Computed values

Within PET-OMAD-S (machine-learned potential), Nb5Hf [C2/m] is found to have a volume of the conventional unit cell of 217.2 Å³ and a number of formula units Z of 2.

Within PBE, Mg$_6$Sb$_2$SiTe [P$\bar{4}$m2] is found to have a unit-cell volume (Z = 1) of 282.4 Å³.

K$_3$SbTe$_4$ [I$\bar{4}$3m] was studied in PET-OMat-S (machine-learned potential), where its cell volume equals 647.2 Å³, its number of atoms in the cell equals 16 and its volume per atom equals 40.45 Å³.

Within MACE-MPA-0 (machine-learned potential), Ag$_3$CuOS [R3m] is found to have a volume of the conventional unit cell (hexagonal axes) of 375.9 Å³ and a number of formula units Z of 3.

SrB12O19 [Pmn21] was studied in r2SCAN, where its unit cell volume (Z = 2) equals 498.6 Å³.

Within HSE06, AgCu$_2$Ga$_5$ [Cm] is found to have a unit cell volume of 255.7 Å³, a number of formula units Z of 2 and a volume per atom of 15.98 Å³.

Au2BrI [P42cm] was studied in rVV10, where its unit cell volume equals 243.7 Å³ and its number of formula units Z equals 2.

SSe$_3$Sn$_2$ [Cm] was studied in LDA, where its unit cell volume equals 284.8 Å³ and its number of formula units Z equals 2.

Within LDA, Ge$_2$SSe [Pmc2$_1$] is found to have a cell volume (8 atoms) of 161.8 Å³.

Al$_2$CoO$_8$S [Cmmm] was studied in PBEsol, where its conventional cell volume equals 202.8 Å³, its number of atoms in the cell equals 24 and its volume per atom equals 8.449 Å³.

AsHfSbZr [P3m1] was studied in mBEEF, where its conventional cell volume (16 atoms) equals 341.6 Å³.

Within revTPSS, zinc blende MgS is found to have a unit-cell volume of 183.4 Å³ and a number of atoms in the cell of 8.

Zn2SeTe [P3m1] was studied in LDA, where its unit cell volume equals 292.6 Å³ and its number of atoms in the cell equals 12.

AlAsGaSb [R3m] was studied in PBE, where its conventional cell volume (hexagonal axes) equals 325.6 Å³ and its number of formula units Z equals 3.

Ti4Mo5 [I4/mmm] was studied in r2SCAN, where its conventional cell volume equals 288.6 Å³ and its number of formula units Z equals 2.

Li2PdIn [F-43m] was studied in r2SCAN, where its volume of the unit cell equals 256.8 Å³ and its number of formula units Z equals 4.

Within LDA, Se$_3$SnTeZr [P3m1] is found to have a unit-cell volume of 150.5 Å³ and a number of atoms in the cell of 6.

Within SCAN, Rh$_3$Ru [Pm$\bar{3}$m] is found to have a volume of the conventional unit cell (Z = 1) of 53.56 Å³.

Ga$_3$Se$_2$Te$_2$ [C2/m] was studied in r2SCAN, where its unit cell volume equals 339.1 Å³, its number of atoms in the cell equals 14 and its volume per atom equals 24.22 Å³.

Within optB88-vdW, Ga2PSb [P-4m2] is found to have a conventional cell volume of 102.8 Å³ and a number of formula units Z of 1.

Within r2SCAN+rVV10, MgGeAsP [I212121] is found to have a unit cell volume of 369.6 Å³ and a number of formula units Z of 4.

Within PBEsol, Co$_5$MoPt$_6$ [Immm] is found to have a cell volume V (Z = 2) of 317.6 Å³.

Within r2SCAN+D4, BrHSi [P2$_1$/m] is found to have a unit-cell volume (6 atoms) of 146.4 Å³.

LiVF3 [R-3] was studied in PBE, where its unit cell volume (hexagonal axes) equals 335.1 Å³, its number of atoms in the cell equals 30 and its volume per atom equals 11.17 Å³.